r²SCAN+D3(BJ) predicts that NbTe2Br2 (space group P-1) has a volume of the unit cell (Z = 2) of 294.9 Å³ and a volume per atom of 29.49 Å³.

GGA-PBE predicts that NbWSi (space group Pnma) has a volume of the unit cell of 188.6 Å³ and a number of formula units Z of 4.

r²SCAN predicts that Co2Pt2GeSi (space group P4mm) has a volume of the unit cell of 78.96 Å³, a number of formula units Z of 1 and a volume per atom of 13.16 Å³.

SevenNet-l3i5 (machine-learned potential) gives IrGe (iridium germanide) (space group C2/m) a volume of the unit cell (16 atoms) of 259.3 Å³.

GGA-PBEsol predicts that TaTiSi4 (tantalum titanium silicide) (space group F222) has a volume of the unit cell of 338.6 Å³ and a number of formula units Z of 4.

r²SCAN gives intermetallic PtZn (space group I41/amd) a volume of the unit cell of 115.5 Å³ and a number of formula units Z of 4.

r²SCAN predicts that Na2Ti2As2O (space group I4/mmm) has a volume of the unit cell of 251.6 Å³ and a number of formula units Z of 2.

r²SCAN+rVV10 gives Ra3Nb2S7 (radium niobium sulfide) (space group I4/mmm) a volume of the unit cell (Z = 2) of 611.5 Å³.

r²SCAN gives intermetallic VPd3 (space group Fmmm) a volume of the unit cell of 231.4 Å³, a number of formula units Z of 4 and a volume per atom of 14.46 Å³.

r²SCAN predicts that Al2IrO6 (space group P-31m) has a volume of the unit cell of 82.98 Å³ and a number of atoms in the cell of 9.

r²SCAN predicts that Mg5B6O2 (space group R-3m) has a volume of the unit cell (hexagonal axes) of 371.7 Å³ and a number of formula units Z of 3.

r²SCAN gives Zr5N6 (zirconium nitride) (space group C2/m) a volume of the unit cell of 576.0 Å³ and a number of formula units Z of 4.